DFT results

r2SCAN with HSE06 band edges run on monoclinic La3SbO3 (C2/m, #12), fluorine at the oxygen position, 4i site at (0.31, 0, 0.59) finished: unpaired electron count at charge +1 = 0.00, unpaired electron count at charge 0 = 1, unpaired electron count at charge -1 = 0.00
r2SCAN with HSE06 band edges run on rhombohedral MgZnSeS (R3m, #160), nitrogen at the selenium position (remark: further charges may be stable) finished: unpaired electron count at charge 0 = 1, unpaired electron count at charge -1 = 0.00
r2SCAN with HSE06 band edges run on 4H-SiC, boron interstitial defect (remark: further charges may be stable) finished: unpaired electron count at charge +3 = 0.00, unpaired electron count at charge +2 = 1, unpaired electron count at charge +1 = 0.00
r2SCAN with HSE06 band edges run on B-Nb2O5, indium at the niobium position (remark: further charges may be stable) finished: unpaired electron count at charge 0 = 0.00, unpaired electron count at charge -1 = 1, unpaired electron count at charge -2 = 0.00
r2SCAN with HSE06 band edges run on monoclinic Li4InAsO6 (C2, #5), chromium at the lithium position, site at 0 0.67 0, multiplicity 2, Wyckoff letter a finished: unpaired electron count at charge +4 = 1, unpaired electron count at charge +3 = 2, unpaired electron count at charge +2 = 3, unpaired electron count at charge +1 = 4, unpaired electron count at charge 0 = 3, unpaired electron count at charge -3 = 2
r2SCAN+rVV10 with HSE06 band edges run on fibrous red P (P-1), S on P's site, site 2i at 0.29 0.37 0.33 finished: unpaired electron count at charge +1 = 0.00, unpaired electron count at charge 0 = 1, unpaired electron count at charge -1 = 0.00
r2SCAN with HSE06 band edges run on La6WO12 (R-3), Co on W's site (remark: further charges may be stable) finished: unpaired electron count at charge +2 = 3, unpaired electron count at charge +1 = 4, unpaired electron count at charge -1 = 2, unpaired electron count at charge -3 = 4, unpaired electron count at charge -4 = 3
r2SCAN with HSE06 band edges run on chalcopyrite CuInS2 (I-42d, #122), vacancy on the indium sublattice finished: unpaired electron count at charge 0 = 1, unpaired electron count at charge -2 = 1